DFT results

With r2SCAN+rVV10, we obtain for Pnma PtSi(011) on I4/mmm Bi2O2Te(112) a closest atomic contact across the interface of 1.65 angstrom.

Calculations on SbCu [P63/mmc, No. 194] with PBEsol yield a D(E) averaged from about 0.2 eV below to about 0.2 eV above EF of 0.424 states/eV per atom, an average vF of 7.926 10⁵ m/s, a directionally averaged bare plasma frequency of 7.727 eV, a ħω_p,ab of 7.606 eV, a ħω_p,c of 7.963 eV and a ρ0λ averaged over transport directions of 8.525 10⁻¹⁶ Ω m².

Calculations on SrBa3Si2O8 [P-3m1, No. 164] with r2SCAN yield a volume of 16.0 Å^3/atom.

Calculations on LaSnSbO6 [P312] with r2SCAN yield a conduction-band effective mass parallel to the ab plane of 0.44 m₀ and a me* along c of 0.56 m₀.

Calculations on La2MgZn [P4/mmm] with r2SCAN yield a lanthanum 5d density of states at the Fermi energy per eV per lanthanum atom of 1.23, a lanthanum 4f density of states at the Fermi energy per eV per lanthanum atom of 0.11 and a zinc 3d density of states at the Fermi energy per eV per zinc atom of 0.016.

With r2SCAN, we obtain for a (109)-oriented W2TaSi6 surface [I4/mmm, No. 139] a surface formation energy of 2.42 J m-2.

With r2SCAN, we obtain for ZrY [Pmmn, No. 59] a shortest Zr–Zr distance of 3.14 angstrom and a shortest Y–Y distance of 3.35 angstrom.

Calculations on CoLiK2H6 [P-3m1, No. 164] with r2SCAN yield a Pugh ratio (K/G) of 1.50, a longitudinal elastic wave velocity (vl) of 4.37 km s⁻¹, a transverse sound velocity of 2.60 km s⁻¹, a Debye-averaged speed of sound of 2.88 km s⁻¹, a Debye temperature θD of 368 K and a minimal lattice thermal conductivity (k_min) of 0.98 W m-1 K-1.